DFT results

a Cs4PbO3(001) slab (P2_1, no. 4) (top layer Cs, then 2 Cs, from the bulk band edges) was studied in r2SCAN+rVV10 (remark: The ionisation energy lies outside the usual range, so it may be wrong), where its surface IP equals 1.69 eV.
Within DFT (r2SCAN), Ge3N4 (P31c) is found to have a second-order elastic constant C11 of 322 GPa, a second-order elastic constant C12 of 124 GPa, a second-order elastic constant C13 of 108 GPa, a second-order elastic constant C33 of 347 GPa, a second-order elastic constant C44 of 93.0 GPa and a second-order elastic constant C15 of -11.9 GPa.
CdMnBr4 (R-3m, no. 166) was studied in r2SCAN+U+rVV10, where its convex hull distance ΔE_hull equals 3 meV per atom and its ρ_calc equals 4.84 g cm⁻³.
Within TASK, SrBeSi (Pnma, no. 62) is found to have a calculated band gap E_g of 0.00 eV.
SrAu2F12 (P-4m2) was studied in DFT (r2SCAN), where its NLO coefficient d_powder equals 0.39 pm/V, its largest nonlinear optical coefficient d with fundamental and second harmonic polarised in the same direction equals 0.53 pm/V and its Miller coefficient equals 0.121 pm/V.
Ac6TcO12 (R-3, no. 148) was studied in DFT (r2SCAN), where its convex hull distance ΔE_hull equals 28 meV per atom, its E_coh equals 6.44 eV/atom, its ρ_calc equals 8.23 g cm⁻³ and its DFT+SOC formation energy equals -3.204 eV/atom.
A neutral F vacancy in EuMoO4F (P21/c) (F-rich) was studied in DFT (r2SCAN), where its energy of formation with atoms fixed at their unrelaxed positions equals 2.94 eV and its change in total magnetic moment equals 1 Bohr magnetons.
A two-dimensional crystal of Sn2PtS6 (C2/m, no. 12) (2-layer) was studied in r2SCAN+D3(BJ), where its surface IP equals 6.61 eV.
Within r2SCAN and r2SCAN+rVV10, zirconium tungsten molybdate (ZrWMoO8) (P3m1, no. 156) is found to have a high-frequency dielectric constant ε_∞ of 3.80, an ε_0 − ε_∞ of 7.39, a n of 1.95, an optical anisotropy Δn of 0.149, a sub-bandgap reflectance of 0.104 and an electronic polarizability volume of 19.3 Å³ per formula unit.
Hf2FeSi2 (P4/mbm) was studied in DFT (r2SCAN), where its perceptual lightness L* equals 74, its CIE a* equals 1, its colour coordinate b* equals 3 and its C*_ab equals 3.
Within r2SCAN+rVV10, Na3Tl3PdBr8 (C2/m, no. 12) is found to have an atomic volume of 30.8 A^3/atom.
Within DFT (PBEsol), Ca2AgAl7 (P4mm, no. 99) (remark: without LO-TO splitting) is found to have a highest phonon wavenumber at q = 0 (without LO–TO splitting) of 406 cm-1.